* Hf-Zr-Co compound Hf$_{4}$ZrCo$_{5}$ (P4/mmm): MACE-MPA-0 (machine-learned potential) cell volume 157.4 Å³, number of formula units Z 1
* AuZn (P4/nmm): HSE cell volume 65.26 Å³, number of atoms in the cell 4
* Cs$_{4}$BeP$_{2}$ (cesium beryllium phosphide) (R$\bar{3}$m): r²SCAN+rVV10 cell volume (hexagonal axes, Z = 3) 831.2 Å³, volume per atom 39.58 Å³
* In4SnSe2S6 (Cm): r²SCAN+rVV10 cell volume 620.6 Å³, number of formula units Z 2
* Ca-Ir-Ga compound Ca$_{2}$Ir$_{2}$Ga (C2/c): r²SCAN+rVV10 cell volume 410.8 Å³, number of atoms in the cell 20, volume per atom 20.54 Å³
* Ca3Sn2PbS6 (C2/m): r²SCAN cell volume (Z = 2) 582.6 Å³
* Hf2In2N (R-3m): GGA-PBEsol cell volume (hexagonal axes, 15 atoms) 273.8 Å³, volume per atom 18.26 Å³
* Sr8Cu8O17 (C2/m): r²SCAN cell volume (Z = 2) 856.0 Å³, volume per atom 12.97 Å³
* Cs3AgSn4 (Ama2): GGA-PBE cell volume (Z = 4) 1522 Å³
* palladium pyrophosphate (C2/m): r²SCAN cell volume (22 atoms) 279.2 Å³
* Cr$_{2}$GeS$_{4}$ (Fd$\bar{3}$m): r²SCAN cell volume (Z = 8) 1086 Å³, volume per atom 19.40 Å³
* strontium indate (P6$_{3}$): r²SCANh cell volume 942.5 Å³, number of atoms in the cell 56